Reported measurements

Measurements on RhCr3 (Pm-3n, β A15) yield a Sommerfeld coefficient of 34.6 mJ/(mol K²).